Simulation summary

Compound & Symmetry & Functional & Result \\
\hline
Pb2SeTe & #25 & rMS-RPBEl & unit cell volume 131.8 Å³; number of formula units Z 1; volume per atom 32.95 Å³ \\
Co-Ni-Cu compound CoNi2Cu2 & #166 & PBEsol & unit cell volume (hexagonal axes) 161.0 Å³; number of formula units Z 3 \\
Ba5YO6 (barium yttrium oxide) & #12 & r²SCAN & unit cell volume (24 atoms) 469.7 Å³ \\
InTi3N3 (indium titanium nitride) & #47 & r²SCAN & unit cell volume (Z = 11) 918.6 Å³ \\
BaPdZn3 & I4mm & HSE06 & unit cell volume 222.2 Å³; number of atoms in the cell 10 \\
Sr3NiO4 & Cmcm & r²SCAN+rVV10 & unit cell volume (32 atoms) 463.7 Å³ \\
PrDyCrN4 (praseodymium dysprosium chromium nitride) & #11 & r²SCAN & unit cell volume 197.7 Å³; number of formula units Z 2 \\
Ba2ZrS4 (barium zirconium sulfide) & #139 & r²SCAN & unit cell volume 392.7 Å³; number of atoms in the cell 14 \\